Calculated properties

Calculations on Al2 Hf1 Ti2 Zn2 (C2/m) (+2.25% biaxial strain in the (001) plane, other dimensions held) with GGA-PBEsol yield a density of states within about 0.4 eV of the Fermi level of 0.777 states/eV per atom, an energy relative to the unstrained cell of 13.22 meV/atom and a mean in-plane stress, positive in tension of 5.583 GPa. With r²SCAN, we obtain for B8 Ir4 Nb3 V5 (Pm) a resistivity times mean free path along worst axis of 26.4 ×10⁻¹⁶ Ω m². Calculations on Ge1 Ni2 Pt2 Si1 (P4mm) with PET-OMat-S (machine-learned potential) yield a lowest optical phonon at the zone centre (negative if imaginary) of 85.26 cm⁻¹. With r²SCAN, we obtain for As2 Au1 Hf6 (P-62m) a resistivity times mean free path along worst axis of 56.5 ×10⁻¹⁶ Ω m². Calculations on Nb1 S1 Se1 (P-3m1) (2 + 2 superlattice) with OFR2 yield a density of states within about 0.4 eV of the Fermi level of 0.555 states/eV per atom. Calculations on Au2 Sn2 Sr1 (P4/nmm) with r²SCAN (remark: has imaginary modes; without LO-TO splitting) yield a highest zone-center phonon frequency of 169 cm-1. Calculations on C3 Ni1 Zr4 (P63/mmc) with r²SCAN yield an absorption of a small sphere in water (400 to 700 nm) of 15 μm²/μm³ and an absorption of a small sphere in water (700 to 1350 nm) of 4.0 μm²/μm³. With r²SCAN, we obtain for Al4 Ce3 Si6 (P-3m1) a plasma frequency of 3.17 eV, a rms Fermi velocity of 4.49 ×10⁵ m/s, a resistivity times mean free path of 24.8 ×10⁻¹⁶ Ω m², a lowest plasma frequency of 1.07 eV, a highest plasma frequency of 3.80 eV and a resistivity times mean free path along best axis of 17.7 ×10⁻¹⁶ Ω m². Calculations on ZrTiC2 (P-3m1) (on the lattice of ZrTiN2) with AM05 yield a density of states within about 0.2 eV of the Fermi level of 0.169 states/eV per atom. Experimentally, unstrained Co3 Si1 (phase not stated) has a band gap of 0 eV (metallic, no gap). Calculations on Co3 Si1 (P63/mmc) (-2.4% uniaxial strain along [0001]) with HISS yield a calculated band gap of 0.00 eV. With r²SCAN, we obtain for an Al7 Hf6(11-20) slab (R-3m) a surface energy of 1.96 J/m2. With r²SCAN, we obtain for Li1 S8 V4 (C2/m) a magnetisation of 0.25 T and a spin polarisation at Fermi level of 98 %. With r²SCAN, we obtain for Co(i) in melt-quenched amorphous HfO2 (mean over sites) (remark: the same calculation in HSE06 failed its lab check; a learned potential made the glass) a transition level above valence band (+3/+2) of 0.75 eV, a transition level above valence band (+2/+1) of 2.38 eV and a transition level above valence band (+1/0) of 3.54 eV. Calculations on P4 Ru1 Si4 (P1) with r²SCAN yield an elastic constant (C44) of 92.7 GPa, an elastic constant (C55) of 125 GPa, an elastic constant (C66) of 111 GPa, an elastic constant (C14) of -7.3 GPa, an elastic constant (C15) of 6.8 GPa and an elastic constant (C16) of 9.3 GPa. With r²SCAN+U, we obtain for Na2Co(HPO3)2 (P212121) a mean Bader basin volume (Na) of 8.6 Å³, a mean Bader basin volume (Co) of 9.2 Å³, a mean Bader basin volume (H) of 9.7 Å³, a mean Bader basin volume (P) of 3.6 Å³ and a mean Bader basin volume (O) of 15.8 Å³. With r²SCAN, we obtain for Al1 Mo3 O6 (P-1) a formation energy of -2.11 eV/atom.